Q: What does r2SCAN+rVV10 give for Hf₂TaSe₆ [C2/m, no. 12]?
A: The Hf 5d electron count per atom (filled states) is 2.8, the Ta 5d electron count per atom (filled states) is 3.7, the Se 4p electron count per atom (filled states) is 4.4 and the centre of gravity of the occupied Se 4p states with respect to the Fermi energy is -3.49 eV.

Q: What does DFT (r2SCAN) give for NbMnNi₆ [P4/mmm, no. 123]?
A: The Nb 4d electron count per atom (filled states) is 4.4, the centre of gravity of the occupied Nb 4d states with respect to the Fermi energy is -3.57 eV, the Mn 3d electron count per atom (filled states) is 5.6, the centre of gravity of the occupied Mn 3d states with respect to the Fermi energy is -2.79 eV, the Ni 3d electron count per atom (filled states) is 8.8 and the centre of gravity of the occupied Ni 3d states with respect to the Fermi energy is -2.14 eV.